First-principles data

cubic Sr₄Au₃ (space group #220)
functional: r²SCAN, for the best-conducting or the mean polarisation
energy of the lowest plasmon for the best-conducting or the mean polarisation: 3.37 eV

trigonal Pd₂B (space group #164), wavelength: 633, thickness: 10
functional: PBEsol, for the best-conducting or the mean polarisation
energy of the lowest plasmon for the best-conducting or the mean polarisation: 10.35 eV

tetragonal SrHgI (space group #129)
functional: r²SCAN+rVV10, for the best-conducting or the mean polarisation
energy of the lowest plasmon for the best-conducting or the mean polarisation: 1.34 eV

rhombohedral InTiS₂ (space group #166)
functional: r²SCAN+rVV10, for the best-conducting or the mean polarisation
energy of the lowest plasmon for the best-conducting or the mean polarisation: 7.84 eV

hexagonal Sr₂Pd₂GeP (space group #187), wavelength: 633, thickness: 10
functional: PBEsol, for the best-conducting or the mean polarisation
energy of the lowest plasmon for the best-conducting or the mean polarisation: 3.30 eV

cubic CuCo₂S₄ (copper cobalt sulfide) (space group #227)
functional: r²SCAN, for the best-conducting or the mean polarisation
remark: above a zero of ε1 at 0.93 eV that is too damped to count
energy of the lowest plasmon for the best-conducting or the mean polarisation: 4.94 eV

orthorhombic SrCa₃Pt (space group #38)
functional: r²SCAN, for the best-conducting or the mean polarisation
remark: above a zero of ε1 at 3.45 eV that is too damped to count
energy of the lowest plasmon for the best-conducting or the mean polarisation: 9.60 eV

tetragonal Na₇TlSe₂ (space group #139)
functional: r²SCAN+rVV10, for the best-conducting or the mean polarisation
energy of the lowest plasmon for the best-conducting or the mean polarisation: 1.55 eV

cubic PuB₆ (plutonium hexaboride) (space group #221)
functional: r²SCAN, for the best-conducting or the mean polarisation
remark: above a zero of ε1 at 0.30 eV that is too damped to count
energy of the lowest plasmon for the best-conducting or the mean polarisation: 18.42 eV

rhombohedral KCu₄P₂ (space group #166)
functional: r²SCAN+rVV10, for the best-conducting or the mean polarisation
energy of the lowest plasmon for the best-conducting or the mean polarisation: 1.44 eV

NdAgSb2 (space group P4/nmm), wavelength: 633, thickness: 10
functional: r²SCAN+rVV10, for the best-conducting or the mean polarisation
remark: above a zero of ε1 at 1.83 eV that is too damped to count
energy of the lowest plasmon for the best-conducting or the mean polarisation: 14.29 eV

tetragonal BaHg₂Tl₆ (space group #123)
functional: r²SCAN+rVV10, for the best-conducting or the mean polarisation
energy of the lowest plasmon for the best-conducting or the mean polarisation: 9.82 eV

hexagonal Pt₄CuBi₄ (space group #187)
functional: r²SCAN+rVV10, for the best-conducting or the mean polarisation
energy of the lowest plasmon for the best-conducting or the mean polarisation: 13.36 eV

HgPd2Se3 (space group P-3m1)
functional: r²SCAN+rVV10, for the best-conducting or the mean polarisation
remark: above a zero of ε1 at 0.25 eV that is too damped to count
energy of the lowest plasmon for the best-conducting or the mean polarisation: 19.57 eV

rock-salt SnSb (space group Fm-3m), wavelength: 633, thickness: 10
functional: PBE, for the best-conducting or the mean polarisation
energy of the lowest plasmon for the best-conducting or the mean polarisation: 4.61 eV
photon energy at which transitions between bands give an ε2 of 1 for the best-conducting or the mean polarisation: 0.46 eV

Th7Ru3 (space group P63mc)
functional: r²SCAN, for the best-conducting or the mean polarisation
energy of the lowest plasmon for the best-conducting or the mean polarisation: 13.03 eV